First-principles data

Stillinger-Weber (force field) gives wurtzite CdTe a cell volume (4 atoms) of 135.9 Å³. HSE06 predicts that monoclinic BaAl₂Se₂S₂ (space group C2) has a volume of the conventional unit cell of 385.0 Å³, a number of formula units Z of 2 and a volume per atom of 27.50 Å³.